Within r2SCAN+rVV10, SSb3Te2 (P-3m1) is found to have a real part ε_1 of the complex permittivity for 633 nm light of 21 and an imaginary dielectric function ε_2(633 nm) of 37.

Within r²SCAN, RuPt3 (P4/mmm) is found to have a real part ε_1 of the complex permittivity for 633 nm light of -27 and an imaginary dielectric function ε_2(633 nm) of 27.

Within r²SCAN, Pd5Sc4Y (P4/mmm) is found to have a real part ε_1 of the complex permittivity for 633 nm light of -5.4 and an imaginary dielectric function ε_2(633 nm) of 6.1.

Mg2In8Ga (P4/mmm) was studied in r²SCAN, where its real part ε_1 of the complex permittivity for 633 nm light equals -40 and its imaginary dielectric function ε_2(633 nm) equals 20.

LiSr2Si3 (Fddd) was studied in r²SCAN, where its real part ε_1 of the complex permittivity for 633 nm light equals 10 and its imaginary dielectric function ε_2(633 nm) equals 9.5.

Within r²SCAN, Al2GaGe2IrSc3 (Amm2) is found to have a real part ε_1 of the complex permittivity for 633 nm light of 14 and an imaginary dielectric function ε_2(633 nm) of 19.

Within r²SCAN, Mg5Pd (Cmmm) is found to have a real part ε_1 of the complex permittivity for 633 nm light of -23 and an imaginary dielectric function ε_2(633 nm) of 29.

Within r²SCAN, PdTi6N4 (Cmcm) is found to have a real part ε_1 of the complex permittivity for 633 nm light of -3.9 and an imaginary dielectric function ε_2(633 nm) of 17.

ordered Hf2CuAs0.5P0.5 (Pm) was studied in r²SCAN, where its real part ε_1 of the complex permittivity for 633 nm light equals 5.0 and its imaginary dielectric function ε_2(633 nm) equals 14.

Within r²SCAN, Ni5RuV2 (Pbam) is found to have a real part ε_1 of the complex permittivity for 633 nm light of -8.6 and an imaginary dielectric function ε_2(633 nm) of 50.

Mg2TlIn (R-3m) was studied in r²SCAN, where its real part ε_1 of the complex permittivity for 633 nm light equals -14 and its imaginary dielectric function ε_2(633 nm) equals 18.

Cl10ORb3Sb2 (I4/mmm) was studied in r2SCAN+rVV10, where its real part ε_1 of the complex permittivity for 633 nm light equals 2.9 and its imaginary dielectric function ε_2(633 nm) equals 0.02.

ordered Ta0.875Nb0.125 (I4/mmm) was studied in r²SCAN, where its real part ε_1 of the complex permittivity for 633 nm light equals -4.1 and its imaginary dielectric function ε_2(633 nm) equals 6.9.

Y2NiPt3In2 (P3m1) was studied in r²SCAN, where its real part ε_1 of the complex permittivity for 633 nm light equals -6.6 and its imaginary dielectric function ε_2(633 nm) equals 14.

Hg2ORb4 (C2/m) was studied in r²SCAN, where its real part ε_1 of the complex permittivity for 633 nm light equals 0.81 and its imaginary dielectric function ε_2(633 nm) equals 3.2.

Within r²SCAN, MoTaZn4 (F-43m) is found to have a real part ε_1 of the complex permittivity for 633 nm light of 8.5 and an imaginary dielectric function ε_2(633 nm) of 21.